Simulation summary

crystal	symmetry	functional	real part of the dielectric function at 633 nm	optical dielectric constant (imaginary part, 633 nm)
tetragonal MgPd12Bi3	P4/mmm, tetragonal	r2SCAN	-3.1	38
monoclinic Sc8Ni2Ru	C2/m, monoclinic	r2SCAN	4.3	19
tetragonal Ba2Al7Ge	P-4m2, tetragonal	r2SCAN	2.3	30
Y5IrPd4	P4/mmm	r2SCAN	-5.8	9.2
ScPt2Ga	P63/mmc	r2SCAN	3.0	14
tetragonal Sc3Au2	P4/mbm, tetragonal	r2SCAN	-7.9	13
tetragonal Rh4Zn2GaGe	P4/mmm, tetragonal	r2SCAN	4.2	18
tetragonal TiRuRh6	P4/mmm, tetragonal	r2SCAN	-20	50